First-principles data

We ran r²SCAN+rVV10 on BiZnBa2As in #36 and found that its energy above hull is 62 meV/atom, its cohesive energy is 3.34 eV/atom, its states at Fermi level is 0.01 per eV per atom, its unenhanced Sommerfeld coefficient is 0.10 mJ/(mol K²), its density is 6.11 g/cm³ and its formation energy with spin-orbit coupling is -0.991 eV/atom.
We ran DFT (r2SCAN) on Na3Tl2RuO6 in C2/m and found that its energy above hull is 43 meV/atom, its cohesive energy is 3.84 eV/atom, its states at Fermi level is 0.21 per eV per atom, its unenhanced Sommerfeld coefficient is 6.1 mJ/(mol K²), its density is 7.17 g/cm³ and its formation energy with spin-orbit coupling is -1.259 eV/atom.
When Ca3Zn4Ga2 in C2/m is calculated with DFT (r2SCAN), the energy above hull is 81 meV/atom, the cohesive energy is 2.33 eV/atom, the states at Fermi level is 0.44 per eV per atom, the unenhanced Sommerfeld coefficient is 9.36 mJ/(mol K²) and the density is 4.49 g/cm³.
We ran DFT (r2SCAN) on Zn3AgBa in #42 and found that its energy above hull is 72 meV/atom, its cohesive energy is 2.05 eV/atom, its states at Fermi level is 0.51 per eV per atom, its unenhanced Sommerfeld coefficient is 5.95 mJ/(mol K²) and its density is 6.50 g/cm³.
We ran DFT (r2SCAN) on AlPd8 in #139 and found that its energy above hull is 7 meV/atom, its cohesive energy is 4.35 eV/atom, its states at Fermi level is 1.16 per eV per atom, its unenhanced Sommerfeld coefficient is 24.66 mJ/(mol K²) and its density is 11.02 g/cm³.
We ran DFT (r2SCAN) on Sc6Ni5 in Immm and found that its energy above hull is 31 meV/atom, its cohesive energy is 4.71 eV/atom, its states at Fermi level is 0.67 per eV per atom, its unenhanced Sommerfeld coefficient is 17.4 mJ/(mol K²) and its density is 5.08 g/cm³.
We ran DFT (r2SCAN) on FeTaTi3 in #12 and found that its energy above hull is 73 meV/atom, its cohesive energy is 5.36 eV/atom, its states at Fermi level is 1.12 per eV per atom, its unenhanced Sommerfeld coefficient is 13.20 mJ/(mol K²), its density is 8.04 g/cm³ and its formation energy with spin-orbit coupling is -0.025 eV/atom.
We ran r²SCAN+rVV10 on Ga2Sr3As4 in #12 and found that its energy above hull is 61 meV/atom, its cohesive energy is 3.68 eV/atom, its states at Fermi level is 0.06 per eV per atom, its unenhanced Sommerfeld coefficient is 1.17 mJ/(mol K²) and its density is 4.92 g/cm³. Experimentally, Ga2Sr3As4 (C2/c) has a density of 4.847 g/cm³ (single crystal, 200 K, calculated from X-ray cell).
We ran DFT (r2SCAN) on La4CO2S in #10 and found that its energy above hull is 91 meV/atom, its cohesive energy is 6.15 eV/atom, its states at Fermi level is 0.34 per eV per atom, its unenhanced Sommerfeld coefficient is 6.48 mJ/(mol K²) and its density is 6.52 g/cm³.
We ran DFT (r2SCAN) on Ag6HfY in #25 and found that its energy above hull is 54 meV/atom, its cohesive energy is 3.57 eV/atom, its states at Fermi level is 0.45 per eV per atom, its unenhanced Sommerfeld coefficient is 8.40 mJ/(mol K²), its density is 10.01 g/cm³ and its formation energy with spin-orbit coupling is -0.114 eV/atom.
We ran DFT (r2SCAN) on Sc3SiSe2 in #15 and found that its energy above hull is 0.0 meV/atom, its cohesive energy is 5.18 eV/atom, its states at Fermi level is 0.31 per eV per atom, its unenhanced Sommerfeld coefficient is 4.44 mJ/(mol K²) and its density is 4.33 g/cm³.
We ran DFT (r2SCAN) on Ga5Zn3Ca2 in #72 and found that its energy above hull is 8 meV/atom, its cohesive energy is 2.69 eV/atom, its states at Fermi level is 0.27 per eV per atom, its unenhanced Sommerfeld coefficient is 6.3 mJ/(mol K²) and its density is 5.50 g/cm³.
When URhNaS3 in #63 is calculated with DFT (r2SCAN), the energy above hull is 110 meV/atom, the cohesive energy is 4.78 eV/atom, the states at Fermi level is 0.35 per eV per atom, the unenhanced Sommerfeld coefficient is 4.98 mJ/(mol K²), the density is 6.08 g/cm³ and the formation energy with spin-orbit coupling is -1.319 eV/atom.
When Al2Au7Mg in #139 is calculated with DFT (r2SCAN), the energy above hull is 8 meV/atom, the cohesive energy is 3.64 eV/atom, the states at Fermi level is 0.28 per eV per atom, the unenhanced Sommerfeld coefficient is 6.6 mJ/(mol K²), the density is 13.48 g/cm³ and the formation energy with spin-orbit coupling is -0.360 eV/atom.
When Ca2AuBi in P4/mmm is calculated with r²SCAN+rVV10, the energy above hull is 123 meV/atom, the cohesive energy is 3.54 eV/atom, the states at Fermi level is 0.37 per eV per atom, the unenhanced Sommerfeld coefficient is 3.48 mJ/(mol K²), the density is 7.65 g/cm³ and the formation energy with spin-orbit coupling is -0.839 eV/atom.
When Y5CS4 in #139 is calculated with DFT (r2SCAN), the energy above hull is 72 meV/atom, the cohesive energy is 5.95 eV/atom, the states at Fermi level is 0.32 per eV per atom, the unenhanced Sommerfeld coefficient is 7.6 mJ/(mol K²) and the density is 4.76 g/cm³.
When ordered Zr0.5Ti1.5Mn in #123 is calculated with DFT (r2SCAN), the energy above hull is 56 meV/atom, the cohesive energy is 4.40 eV/atom, the states at Fermi level is 0.96 per eV per atom, the unenhanced Sommerfeld coefficient is 6.81 mJ/(mol K²) and the density is 6.11 g/cm³.
We ran DFT (r2SCAN) on Ni3PS in #11 and found that its energy above hull is 69 meV/atom, its cohesive energy is 4.50 eV/atom, its states at Fermi level is 0.77 per eV per atom, its unenhanced Sommerfeld coefficient is 9.05 mJ/(mol K²) and its density is 5.80 g/cm³.
When SnInAu6 in #139 is calculated with DFT (r2SCAN), the energy above hull is 37 meV/atom, the cohesive energy is 3.34 eV/atom, the states at Fermi level is 0.31 per eV per atom, the unenhanced Sommerfeld coefficient is 5.92 mJ/(mol K²), the density is 15.3 g/cm³ and the formation energy with spin-orbit coupling is -0.062 eV/atom.
We ran DFT (r2SCAN) on AlMnZnS4 in #74 and found that its energy above hull is 23 meV/atom, its cohesive energy is 3.92 eV/atom, its states at Fermi level is 0.23 per eV per atom, its unenhanced Sommerfeld coefficient is 3.85 mJ/(mol K²) and its density is 3.60 g/cm³.
When Cu2CaKCl6 in #2 is calculated with r²SCAN+rVV10, the energy above hull is 83 meV/atom, the cohesive energy is 3.54 eV/atom, the states at Fermi level is 0.86 per eV per atom, the unenhanced Sommerfeld coefficient is 20.4 mJ/(mol K²) and the density is 2.55 g/cm³.
When Ga2ZnCuSr in #119 is calculated with DFT (r2SCAN), the energy above hull is 48 meV/atom, the cohesive energy is 2.93 eV/atom, the states at Fermi level is 0.43 per eV per atom, the unenhanced Sommerfeld coefficient is 5.05 mJ/(mol K²) and the density is 6.05 g/cm³.
When AlTa4P in #124 is calculated with DFT (r2SCAN), the energy above hull is 71 meV/atom, the cohesive energy is 6.96 eV/atom, the states at Fermi level is 0.46 per eV per atom, the unenhanced Sommerfeld coefficient is 6.54 mJ/(mol K²), the density is 13.32 g/cm³ and the formation energy with spin-orbit coupling is -0.506 eV/atom.
When VUP in #62 is calculated with DFT (r2SCAN), the energy above hull is 73 meV/atom, the cohesive energy is 5.37 eV/atom, the states at Fermi level is 0.86 per eV per atom, the unenhanced Sommerfeld coefficient is 6.06 mJ/(mol K²), the density is 11.09 g/cm³ and the formation energy with spin-orbit coupling is -0.869 eV/atom.